Simulation summary

SevenNet-0 (machine-learned potential) run on Co8Mn3AlGa4 (Pm-3m) finished: cell volume V = 188.6 Å³, number of atoms in the cell = 16
r2SCAN+rVV10 run on CuInSnS₄ (I4̄, #82) finished: cell volume V (14 atoms) = 324.1 Å³